Computed values

We ran DFT-r2SCAN on orthorhombic GaGe$_{3}$N$_{5}$ (Pna2$_{1}$) and found that its unit cell volume (36 atoms) is 444.6 Å³ and its volume per atom is 12.35 Å³.

When rhombohedral KO$_{3}$Br (R3m) is calculated with DFT-PBEsol, the unit cell volume (hexagonal axes) is 249.7 Å³, the number of atoms in the cell is 15 and the volume per atom is 16.65 Å³.